- monoclinic SrBiCuS₃ (P2₁/m): HSE06 electronic dielectric constant 7.10, RI 2.66, refractive index anisotropy (Δn) 0.405, sub-bandgap reflectance 0.206, electronic polarizability 22.8 Å³ per formula unit
- monoclinic SnV₃O₈ (Cm): HSE06 electronic dielectric constant 5.29, RI 2.30, refractive index anisotropy (Δn) 0.307, sub-bandgap reflectance 0.155, electronic polarizability 20.5 Å³ per formula unit
- CdC7H2O6·3H2O (P1): r2SCAN electronic dielectric constant 2.81, ionic dielectric constant 2.42, RI 1.68, refractive index anisotropy (Δn) 0.318, sub-bandgap reflectance 0.064, electronic polarizability 21.5 Å³ per formula unit
- monoclinic AuS (C2/m): HSE06 electronic dielectric constant 9.66, RI 3.11, refractive index anisotropy (Δn) 1.201, sub-bandgap reflectance 0.263, electronic polarizability 7.64 Å³ per formula unit
- huntite-type HoAl₃(BO₃)₄: r2SCAN electronic dielectric constant 3.08, ionic dielectric constant 7.03, RI 1.75, refractive index anisotropy (Δn) 0.073, sub-bandgap reflectance 0.075, electronic polarizability 17.5 Å³ per formula unit
- orthorhombic Li₂SnTeO₆ (Pnn2): r2SCAN electronic dielectric constant 3.52, ionic dielectric constant 9.53, RI 1.88, refractive index anisotropy (Δn) 0.123, sub-bandgap reflectance 0.093, electronic polarizability 11.9 Å³ per formula unit
- orthorhombic BaTe₂O₆ (Cmcm): r2SCANh electronic dielectric constant 3.95, lowest zone-center optical phonon frequency 45 1/cm, highest zone-centre phonon wavenumber with the longitudinal-optical (LO) correction 831 1/cm
- monoclinic AuSbTe (C2/c): r2SCAN and r2SCAN+rVV10 electronic dielectric constant 36.9, ionic dielectric constant 4.44, RI 6.08, refractive index anisotropy (Δn) 0.987, sub-bandgap reflectance 0.515, electronic polarizability 18.0 Å³ per formula unit